First-principles data

Q: What does DFT-r2SCAN give for orthorhombic Zn<sub>3</sub>Fe<sub>2</sub>SiS<sub>8</sub> (Aem2, No. 39)?
A: The magnetic moment per atom is 0.00 μ_B/atom.